Mg3Ir4Ga4 in Immm, orthorhombic
functional: DFT-r2SCAN
absorptive part ε2 of the interband dielectric function averaged from 800 to 2500 nm: 39

Ca2AgGa6Sn in P-4m2, tetragonal
functional: DFT-r2SCAN
absorptive part ε2 of the interband dielectric function averaged from 800 to 2500 nm: 29

BaAgIn2Ge in Imm2, orthorhombic
functional: DFT-r2SCAN
absorptive part ε2 of the interband dielectric function averaged from 800 to 2500 nm: 25

Ta5Ga2Ge in I4/mcm, tetragonal
functional: DFT-r2SCAN
absorptive part ε2 of the interband dielectric function averaged from 800 to 2500 nm: 35